Calculated properties

Q: What does PBEsol give for WVGeSi<sub>3</sub> (No. 99)?
A: The softest optical mode frequency at q = 0 (negative if unstable) is 151.4 1/cm, the phonon-induced electrical resistivity parallel to the basal plane at 300 K is 14.27 μΩ cm, the c-axis electron-phonon resistivity at 300 K is 41.03 μΩ cm, the e-ph coupling constant is 0.176 and the electron mean free path λ (300 K) is 11.67 nm.

Q: What does PBEsol give for the titanium indium germanide Ti<sub>3</sub>InGe (No. 221)?
A: The softest optical mode frequency at q = 0 (negative if unstable) is -104.8 1/cm.

Task: estimate the PBEsol result for potassium hexafluoronickelate(IV) (K<sub>2</sub>NiF<sub>6</sub>) (No. 225).
Answer: softest optical mode frequency at q = 0 (negative if unstable) 66.72 1/cm

Q: What does PBEsol give for hexagonal lithium peroxide (No. 194) (biaxially strained by +3% in the (11-20) plane)?
A: The softest optical mode frequency at q = 0 (negative if unstable) is 97.19 1/cm.

Task: estimate the optB88-vdW result for HfSSe (No. 156) (uniaxial [0001] strain of +4.5%).
Answer: softest optical mode frequency at q = 0 (negative if unstable) 107.4 1/cm

Q: What does AM05 give for magnesium tin nitride (MgSnN<sub>2</sub>) (No. 160)?
A: The softest optical mode frequency at q = 0 (negative if unstable) is 118.5 1/cm.

Task: estimate the r2SCAN result for SiRuGe (P4/nmm).
Answer: softest optical mode frequency at q = 0 (negative if unstable) 116.5 1/cm

Task: estimate the PET-MAD-S 1.6 (machine-learned potential) result for ordered Hg<sub>0.5</sub>Mg<sub>0.5</sub>S (No. 156).
Answer: softest optical mode frequency at q = 0 (negative if unstable) 49.56 1/cm